r2SCAN+rVV10 run on CoTiSe4 (space group P2/m) finished: repeat distance per layer in the bulk = 6.17 Å, distance of closest approach between atoms of different layers = 3.72 Å